First-principles data

| Crystal | Space group | Theory | Result |
|---|---|---|---|
| rhombohedral BBe₂CsF₂O₃ | #155 | DFT (r2SCAN) | cell volume V (hexagonal axes, Z = 3) 367.9 Å³; volume per atom 13.62 Å³ |
| V4FeS8 | F-43m | DFT-PBEsol | cell volume 845.7 Å³; number of atoms in the cell 52; volume per atom 16.26 Å³ |
| rhombohedral S₃Sb₈ | #166 | rev-vdW-DF2 | unit cell volume (hexagonal axes) 921.0 Å³; number of atoms in the cell 33 |
| tetragonal Al₂O₆SrZr | #123 | DFT-PBEsol | cell volume (Z = 1) 99.91 Å³ |
| monoclinic FeLi₄NbO₁₁Si₂ | #6 | DFT (r2SCAN) | cell volume 200.8 Å³; number of formula units Z 1; volume per atom 10.57 Å³ |
| triclinic C₁₈H₁₅Cl₃N₂Zn | #2 | r²SCAN+rVV10 | unit-cell volume (Z = 2) 825.2 Å³ |
| rhombohedral Cd₂SSe | #166 | PET-MAD-S 1.6 (machine-learned potential) | conventional cell volume (hexagonal axes) 258.3 Å³; number of atoms in the cell 12 |
| BaCaTi2O6 | Pmm2 | DFT-PBEsol | volume of the unit cell 120.8 Å³; number of formula units Z 1 |
| tetragonal LiTe₂Y | #113 | r²SCAN+rVV10 | volume of the unit cell 238.7 Å³; number of atoms in the cell 8 |
| rhombohedral KNi₆O₈Y | #148 | PBE+U | unit cell volume (hexagonal axes) 565.4 Å³; number of atoms in the cell 48 |
| Be4Se3O | P-43m | rSCAN | volume of the conventional unit cell (8 atoms) 112.6 Å³ |
| trigonal Cs₂F₆Pd | #164 | PET-MAD-S 1.6 (machine-learned potential) | unit cell volume 165.7 Å³; number of atoms in the cell 9 |
| alpha-BaO₈P₂Zr | - | DFT (r2SCAN) | unit-cell volume (Z = 2) 360.7 Å³; volume per atom 15.03 Å³ |
| Sc2InN3 | C2/m | DFT-PBEsol | volume of the unit cell (24 atoms) 278.3 Å³; volume per atom 11.60 Å³ |
| tetragonal Cu₂Hf₃Rh | #123 | r²SCAN+SOC | volume of the unit cell (6 atoms) 101.0 Å³ |
| rhombohedral PdSe₃Te₃Ti₂ | #146 | optB88-vdW | cell volume V (hexagonal axes) 695.9 Å³; number of formula units Z 3 |